Q: What does r2SCAN give for CsCl-type ScCu?
A: The strongest Raman line efficiency is 0 ×10⁻⁹ per cm per sr and the total Raman efficiency is 0 ×10⁻⁹ per cm per sr.

Task: estimate the r2SCAN result for antiperovskite Sc<sub>3</sub>SnC.
Answer: strongest Raman line efficiency 0 ×10⁻⁹ per cm per sr and total Raman efficiency 0 ×10⁻⁹ per cm per sr